DFT results

Crystal, Symmetry, Case, Theory, Remark, Result
Pd3In8Ga, Pm-3m, -, r2SCAN, -, energy above the ground-state hull 0.0 meV per atom; E_coh per atom 3.24 eV atom⁻¹; N(E_F) 0.36 per eV per atom; band-structure Sommerfeld coefficient γ_band 10.1 mJ/(mol K²); density ρ 8.11 g cm⁻³
CrB-type ZrAl, Cmcm, -, r2SCAN, -, lattice vibrational entropy at 50 K 3.6 J/(mol K); lattice vibrational entropy at 100 K 15.4 J/(mol K); lattice vibrational entropy at 200 K 38.6 J/(mol K); lattice vibrational entropy at 298 K 55.8 J/(mol K); lattice vibrational entropy at 600 K 88.8 J/(mol K); lattice vibrational entropy at 1000 K 114.0 J/(mol K)
Cu2GeSiAs4, I-4, -, r2SCAN, -, energy above the ground-state hull 40 meV per atom; E_coh per atom 3.51 eV atom⁻¹; N(E_F) 0.52 per eV per atom; band-structure Sommerfeld coefficient γ_band 9.76 mJ/(mol K²); density ρ 5.26 g cm⁻³
Mn6Ga2C, P4/mmm, -, "PBEsol, quasi-harmonic to first order, at constant pressure, with the electrons' part, if any", relaxed again to a c axis 7% shorter than its try's, isobaric heat capacity C_p at 300 K (PBEsol) 204.3 J/(mol K)
Hf2VSe4Te2, P3m1, -, PBEsol+DMFT, -, Sommerfeld coefficient γ 44.226 mJ/(mol K²)
CrMo3Ru2, R-3m, -2.4% biaxial strain in the (11-20) plane, PBEsol+DMFT, -, Sommerfeld coefficient γ 8.106 mJ/(mol K²)
La6Pd13Zn4, Im-3m, -, r2SCAN, -, energy above the ground-state hull 0.0 meV per atom; E_coh per atom 4.42 eV atom⁻¹; N(E_F) 0.39 per eV per atom; band-structure Sommerfeld coefficient γ_band 20.9 mJ/(mol K²); density ρ 8.98 g cm⁻³
MnFeRuAl, F-43m, -, r2SCAN, -, energy above the ground-state hull 136 meV per atom; E_coh per atom 4.71 eV atom⁻¹; N(E_F) 0.67 per eV per atom; band-structure Sommerfeld coefficient γ_band 6.32 mJ/(mol K²); density ρ 7.71 g cm⁻³